Calculated properties

r²SCAN predicts that Y6Si2TeS3 [C2/m] has a bandgap calculated with spin–orbit coupling (SOC) of 0.00 eV.

r²SCAN predicts that La2O2(SO4) [C2/c] has a cohesion energy of 6.05 eV per atom.

r²SCAN predicts that Ag3ReCl2F6 [C2/m] has a largest on-site spin moment (sphere-integrated) of 0.95 μB.

r²SCAN predicts that aluminum replacing silicon at the interface between ZrSi2(010) and Si(001) (incorporated dose: 1.69x10^14 at/cm2) (remark: the contact is strongly strained; an idealized interface; this method failed its lab check) has an energy on the substitutional site in the interior of Si relative to the main interface site of 1.24 eV, an E(Si site, 7th Si atomic layer) − E(main interface site) of 1.15 eV, an energy change on moving the impurity from the main interface site to a substitutional site in the third atomic layer of Si of 0.69 eV, a substitutional impurity energy in the first atomic plane of silicon, referenced to the principal interfacial site of 0.43 eV, a substitutional impurity energy on the silicon site in the second atomic plane of ZrSi2, referenced to the principal interface site of 0.00 eV and an energy to move the dopant from the main interface site to the Si site in the third atomic layer of ZrSi2 of 0.28 eV.